{"formula": "Na2La2SeS3", "sg": "Cm", "xc": "r2SCAN", "unit cell volume [Å³]": 420.9, "number of formula units Z": 2}
{"formula": "SnGa2Pt2RhY3", "sg": "Amm2, #38", "xc": "r2SCAN", "unit cell volume (18 atoms) [Å³]": 360.7}